DFT results

## CsCl-type GaRu
OFR2 results
unit-cell volume (Z = 1): 26.78 Å³

## Co8BeAl5 in Cmmm
r²SCAN results
unit cell volume: 308.8 Å³
number of formula units Z: 2

## AgScSrTe2Se in Cmc21
PET-OMat-S+D3(BJ) (machine-learned potential) results
cell volume V (24 atoms): 638.0 Å³

## SrAsP2 in P-1
r²SCAN results
cell volume V (8 atoms): 189.7 Å³

## InSb3Se6 in P21/m
r2SCAN+rVV10 results
cell volume: 552.6 Å³
number of formula units Z: 2

## Ag2PdCa3 in P4/mmm
LDA results
unit cell volume: 131.3 Å³
number of formula units Z: 1

## elpasolite InLiK2F6
r²SCAN results
unit cell volume: 553.2 Å³
number of formula units Z: 4

## B2 ZnLu in Pm-3m
MACE-MPA-0 (machine-learned potential) results
unit cell volume (Z = 1): 42.41 Å³

## C26H28Cl2CuN4Se4 in P-1
r2SCAN+rVV10 results
unit cell volume (65 atoms): 699.4 Å³

## MgRh2Sn in Fm-3m
SevenNet-l3i5 (machine-learned potential) results
cell volume V: 256.5 Å³
number of formula units Z: 4

## Zr4N in Cmce
r2SCAN+rVV10 results
conventional cell volume: 387.8 Å³
number of atoms in the cell: 20

## Ru4GeSi3 in P21
SevenNet-l3i5 (machine-learned potential) results
volume of the conventional unit cell: 219.6 Å³
number of formula units Z: 2
volume per atom: 13.73 Å³

## AuYLa2Te5 in Cmc21
r2SCAN+rVV10 results
volume of the unit cell: 1108 Å³
number of atoms in the cell: 36
volume per atom: 30.79 Å³

## Pt3Cu2Al3 in P4mm
EAM (force field) results
remark: doubtful: it relaxed to a cell whose proportions differ from the given one's by over 8%
cell volume (8 atoms): 114.5 Å³

## In2Ag2Cu4Au in C2/m
r²SCAN results
unit cell volume (Z = 2): 281.6 Å³

## CdGePAs in Cc
PBEsol results
cell volume V: 376.6 Å³
number of atoms in the cell: 16